formula  space group  theory  result
β-aluminium titanate  Cmcm, no. 63  DFT-r2SCAN  temperature coefficient of the band gap at 300 K -0.35 meV/K; zero-point renormalisation (ZPR) of E_g -625 meV; total bandgap shift (zero-point + thermal) at 300 K -659 meV; E_g(300 K) − E_g(0 K) -34 meV; Tr(ε_∞)/3 3.90
InCu2BS4  I-4, no. 82  DFT-r2SCAN  temperature coefficient of the band gap at 300 K -0.45 meV/K; zero-point renormalisation (ZPR) of E_g -125 meV; total bandgap shift (zero-point + thermal) at 300 K -209 meV; E_g(300 K) − E_g(0 K) -84 meV; Tr(ε_∞)/3 7.70
Mg3V2O8 (magnesium orthovanadate)  Cmce, no. 64  DFT-r2SCAN  fixed-lattice el-ph contribution to dE_g/dT at 300 K -0.72 meV/K; electron-phonon zero-point renormalization of the band gap (fixed lattice) -821 meV; phonon-induced band gap shift at 300 K (fixed lattice, including zero-point motion) -919 meV